DFT results

Calculations on ZrTa [#129] with r²SCAN yield a basal-plane ρλ of 6.168 10⁻¹⁶ Ω m² and a ρλ along the c-axis of 12.43 10⁻¹⁶ Ω m².
Calculations on Pd2Ge [I4/mmm] with vdW-DF-cx yield a basal-plane ρλ of 17.00 10⁻¹⁶ Ω m², a ρλ along the c-axis of 6.954 10⁻¹⁶ Ω m² and an energy relative to the P6̄2m phase of 171.8 meV/atom.
With GGA-PBEsol, we obtain for Ca₂PtNi₃ [#166] a basal-plane ρλ of 12.10 10⁻¹⁶ Ω m², a ρλ along the c-axis of 10.05 10⁻¹⁶ Ω m², a Hill-averaged Poisson ratio of 0.302, an aggregate compressional wave velocity VP of 4.868 km/s, a S-wave velocity of the polycrystalline material of 2.593 km/s and a θD from elastic constants of 345.2 K.
With GGA-PBEsol, we obtain for ZrIr₂In [#123] a basal-plane ρλ of 38.32 10⁻¹⁶ Ω m², a ρλ along the c-axis of 6.732 10⁻¹⁶ Ω m², a Hill-averaged Poisson ratio of 0.331, an aggregate compressional wave velocity VP of 4.697 km/s, a S-wave velocity of the polycrystalline material of 2.363 km/s and a θD from elastic constants of 307.8 K.
Calculations on ScZnAg₂ [#99] with r²SCAN yield a basal-plane ρλ of 11.87 10⁻¹⁶ Ω m² and a ρλ along the c-axis of 11.86 10⁻¹⁶ Ω m².
Calculations on W₂Ge [#164] with r²SCAN yield a basal-plane ρλ of 12.74 10⁻¹⁶ Ω m² and a ρλ along the c-axis of 5.903 10⁻¹⁶ Ω m².
Calculations on LaAuGa2 [R-3m] with vdW-DF2 yield a basal-plane ρλ of 14.62 10⁻¹⁶ Ω m² and a ρλ along the c-axis of 21.94 10⁻¹⁶ Ω m².
Calculations on Nb2Ru [I4/mmm] with BLYP yield a basal-plane ρλ of 8.374 10⁻¹⁶ Ω m².